Simulation summary

Task: estimate the LDA result for alpha-quartz silica ((0001)-plane biaxial strain: +1%) (remark: doubtful).
Answer: harmonic average of the effective mass of holes over crystal directions 3.362 m0

Q: What does PBE give for ZnMgO2 (P-4m2)?
A: The harmonic average of the effective mass of holes over crystal directions is 0.743 m0.

Task: estimate the PBE result for CdMgZn2Se4 (P-42m) (+1.6% biaxial strain in the (110) plane).
Answer: harmonic average of the effective mass of holes over crystal directions 0.268 m0, total energy per atom referenced to zero strain 3.511 meV per atom and mean in-plane normal stress in the tension-positive convention 1.438 GPa

Task: estimate the LDA+U result for ZrSiN2O (P21) (remark: doubtful).
Answer: harmonic average of the effective mass of holes over crystal directions 2.390 m0

Q: What does PBE give for calcium cyanamide (CaCN2) (R-3m) (external pressure of 4 GPa)?
A: The harmonic average of the effective mass of holes over crystal directions is 0.824 m0.

Q: What does r²SCAN give for indium phosphate (InPO4) (Pnma) (remark: doubtful)?
A: The harmonic average of the effective mass of holes over crystal directions is 2.190 m0.

Task: estimate the PBE result for KAgAlF5 (Pmmm) (+3.38% shear strain between [001] and [100]) (remark: doubtful).
Answer: harmonic average of the effective mass of holes over crystal directions 5.023 m0

Q: What does PBE give for InGa2AlP4 (Pm) (+2% uniaxial strain along [001], other dimensions held)?
A: The harmonic average of the effective mass of holes over crystal directions is 0.251 m0, the total energy per atom referenced to zero strain is 3.506 meV per atom and the uniaxial normal stress (compression negative) is 2.616 GPa.

Task: estimate the r2SCAN+rVV10 result for Zn2SeTe (P-4m2) (uniaxial strain ∥ [001]: +2%).
Answer: harmonic average of the effective mass of holes over crystal directions 0.242 m0

Task: estimate the PBEsol result for BAlN2 (Pmc21) (remark: doubtful).
Answer: harmonic average of the effective mass of holes over crystal directions 0.908 m0

Experimentally, unstrained SiC (3C, F-43m) has a hole mass of 0.45 m_e.
Q: What does GLLB-SC give for 3C-silicon carbide (F-43m) ((110) plane strained biaxially by +4.5%, remaining dimensions unchanged)?
A: The harmonic average of the effective mass of holes over crystal directions is 0.484 m0.

Task: estimate the BLYP result for SnPbMgSe3 (P3m1).
Answer: harmonic average of the effective mass of holes over crystal directions 0.199 m0